Q: What does r2SCAN give for KAg3TiSe4 (space group P-43m, No. 215)?
A: The calculated signed energy gap Eg including SOC (negative for overlapping bands) is 1.58 eV.